At the r²SCAN with the coupling to phonons level, CoSc3C4 in Immm (spin-orbit: if heavy) shows an electronic heat capacity coefficient calculated with r2SCAN, after any correction for spin-orbit interaction of 9.03 mJ/(mol K²). Experiment gives it a Sommerfeld coefficient of 5.704 mJ/(mol K²) (specific heat).